MgSc$_2$S$_3$ (P$\bar{3}$m1, No. 164)
functional: isotropic Eliashberg theory in r2SCAN
superconducting temperature by isotropic Eliashberg theory in r2SCAN: 2.5 K